Computed values

When CrMnPd14 (No. 123) is calculated with r²SCAN, the site moments (Cr) is -3.30 μB and the site moments (Mn) is 4.16 μB.
We ran vdW-DF3-opt1 on SnPtS3Te (P3m1) (+0.8% uniaxial strain along [11-20]) and found that its density of states within about 0.2 eV of the Fermi level is 0.256 states/eV per atom.